Simulation summary

RbEuO<sub>2</sub> (R-3m, #166) by r2SCAN+rVV10 -> ρ 6.32 g/cm3, energy relative to the most stable decomposition products -156 meV per atom, cohesive energy (E<sub>coh</sub>) 4.82 eV/atom